DFT results

Q: What does rVV10 give for rhombohedral MoBr$_6$ (No. 148) (at 8 GPa)?
A: The lowest optical phonon frequency at Γ (imaginary shown as negative) is 73.59 1/cm.

Task: estimate the N12 result for rhombohedral SrCu$_2$Ge (No. 166).
Answer: lowest optical phonon frequency at Γ (imaginary shown as negative) 67.44 1/cm

Q: What does DFT (PBEsol) give for orthorhombic platinum monoboride (No. 63) (on the lattice of NiB)?
A: The lowest optical phonon frequency at Γ (imaginary shown as negative) is 190.6 1/cm.

Q: What does DFT (PBEsol) give for tetragonal Ir$_5$Cd (No. 123) (on the lattice of Pt5Cd)?
A: The lowest optical phonon frequency at Γ (imaginary shown as negative) is 59.53 1/cm.